{"formula": "La2AlSe5", "sg": "Pmc21, orthorhombic", "xc": "r²SCAN+rVV10", "ΔH_f [eV/atom]": -1.76}
{"formula": "Li2CdSiS4", "sg": "I-4, tetragonal", "case": "In-on-Si substitution (In_Si), 1/4 substitution", "xc": "MACE-MPA-0 (machine-learned potential)", "energy of substitution [eV]": 0.83}